Simulation summary

formula  symmetry  theory  reflectance (450 nm) [%]  reflectance (550 nm) [%]  reflectance (633 nm) [%]  reflectance (650 nm) [%]
La3Ni4Si2  C2/m, monoclinic  DFT-r2SCAN  50  50  53  54
AuSn  P21/m, monoclinic  DFT-r2SCAN  75  79  81  81
Sc2B3C2  Cmmm  DFT-r2SCAN  32  35  39  39
Li(O2)4  R-3m, rhombohedral  DFT-r2SCAN  11  6  3  3
Ca3Pd2Au7  R-3m, rhombohedral  DFT-r2SCAN  56  54  58  60
Mo2Fe  I4/mcm, tetragonal  DFT-r2SCAN  59  59  61  62
MgPtGa6  C2/m  DFT-r2SCAN  71  70  70  70
NiTeSe3  C2/m, monoclinic  DFT-r2SCAN  52  54  56  57
Y2ScAuN  P4/mmm, tetragonal  DFT-r2SCAN  37  46  40  39
Sr2Ag2Au  C2/m, monoclinic  DFT-r2SCAN  55  56  55  56
titanium aluminide  Pmma, orthorhombic  DFT-r2SCAN  50  51  51  51
MgW2Rh9  P4/mmm, tetragonal  DFT-r2SCAN  71  66  64  65